According to r2SCAN, Sc5Co4Pt [P4/mmm] has a formation energy relative to the convex hull of 19 meV per atom, a cohesion energy of 4.99 eV/atom, an electronic DOS g(EF) of 0.35 per eV per atom, a Sommerfeld constant without mass enhancement of 8.3 mJ/(mol K²), a crystal density of 6.81 g/cm³ and a ΔHf (incl. SOC) of -0.507 eV/atom.
According to r2SCAN, BaYPd2 [P4/mmm] has a formation energy relative to the convex hull of 38 meV per atom, a cohesion energy of 4.31 eV/atom, an electronic DOS g(EF) of 0.45 per eV per atom, a Sommerfeld constant without mass enhancement of 4.28 mJ/(mol K²) and a crystal density of 7.31 g/cm³.
According to r2SCAN, Li2SeO4 [R-3] has a vibrational contribution to the entropy at 50 K of 9.8 J/(mol K), a vibrational contribution to the entropy at 100 K of 32.2 J/(mol K), a vibrational contribution to the entropy at 200 K of 79.8 J/(mol K), a vibrational contribution to the entropy at 298 K of 123.2 J/(mol K), a vibrational contribution to the entropy at 600 K of 221.9 J/(mol K) and a vibrational contribution to the entropy at 1000 K of 305.2 J/(mol K).
According to PBEsol, harmonic, dicobalt phosphide (Co2P) [Fm-3m] has a PBEsol first phonon gap edge ratio (upper/lower, 1 if gapless) of 1.3, an E_ZPE from PBEsol phonons of 53.9 meV per atom, a vibrational contribution to the entropy at T = 298 K from DFT-PBEsol of 61.8 J/(mol K) and a PBEsol harmonic phonon heat capacity per unit volume at 298 K of 3.16 MJ/(m³·K). When Co2P (rhomb, Pnma) is measured, the standard entropy is 77.4 J/(mol K) (298 K).
According to r2SCAN, Ti3Fe5 [P4/mmm] has a formation energy relative to the convex hull of 76 meV per atom, a cohesion energy of 4.82 eV/atom, an electronic DOS g(EF) of 0.76 per eV per atom, a Sommerfeld constant without mass enhancement of 14.40 mJ/(mol K²) and a crystal density of 6.67 g/cm³.
According to PBEsol+DMFT, Hf3NbRh12 [Im-3m] has a coefficient of the T-linear term in the electronic heat capacity of 28.43 mJ/(mol K²).
At the r2SCAN level, Mg2FeRuAs2 [C2/m] shows a formation energy relative to the convex hull of 147 meV per atom, a cohesion energy of 3.72 eV/atom, an electronic DOS g(EF) of 0.45 per eV per atom, a Sommerfeld constant without mass enhancement of 6.36 mJ/(mol K²) and a crystal density of 5.92 g/cm³.
At the r2SCAN level, Y2Cu3Ga [Fmmm] shows a formation energy relative to the convex hull of 39 meV per atom, a cohesion energy of 4.17 eV/atom, an electronic DOS g(EF) of 0.62 per eV per atom, a Sommerfeld constant without mass enhancement of 8.82 mJ/(mol K²) and a crystal density of 6.41 g/cm³.
According to r2SCAN, SrAgGaSn2 [I-4m2] has a formation energy relative to the convex hull of 62 meV per atom, a cohesion energy of 3.14 eV/atom, an electronic DOS g(EF) of 0.24 per eV per atom, a Sommerfeld constant without mass enhancement of 2.80 mJ/(mol K²), a crystal density of 6.38 g/cm³ and a ΔHf (incl. SOC) of -0.340 eV/atom.
At the r2SCAN level, JDF-L1 (Na2TiSi4O11·2H2O) shows a heat capacity at constant volume (50 K) of 62 J/(mol K), a heat capacity at constant volume (100 K) of 154 J/(mol K), a heat capacity at constant volume (200 K) of 286 J/(mol K), a heat capacity at constant volume (298 K) of 367 J/(mol K), a heat capacity at constant volume (600 K) of 485 J/(mol K) and a heat capacity at constant volume (1000 K) of 535 J/(mol K).
According to r²SCAN+rVV10, Mo2TeSeS2 [P3m1] has a heat capacity at constant volume (50 K) of 25.8 J/(mol K), a heat capacity at constant volume (100 K) of 69.6 J/(mol K), a heat capacity at constant volume (200 K) of 117.0 J/(mol K), a heat capacity at constant volume (298 K) of 133.2 J/(mol K), a heat capacity at constant volume (600 K) of 145.2 J/(mol K) and a heat capacity at constant volume (1000 K) of 148.2 J/(mol K).
According to r2SCAN, YSc2Rh4Zn [R-3m] has a formation energy relative to the convex hull of 42 meV per atom, a cohesion energy of 5.30 eV/atom, an electronic DOS g(EF) of 0.27 per eV per atom, a Sommerfeld constant without mass enhancement of 5.12 mJ/(mol K²) and a crystal density of 8.26 g/cm³.